First-principles data

formula	space group	theory	result
Bi2LaRb3Te6	C2/m	r2SCAN+rVV10	quadrupole coupling size (Bi) 36.3 MHz; highest NQR line (Bi) 6.06 MHz
CsKNi(CN)4	C2/c	DFT-r2SCAN	quadrupole coupling size (K) 1.67 MHz; highest NQR line (K) 0.900 MHz; field gradient Vzz (Ni) -4.81 ×10²¹ V/m²; field gradient's asymmetry (Ni) 0.09; quadrupole coupling size (Ni) 18.8 MHz; highest NQR line (Ni) 9.43 MHz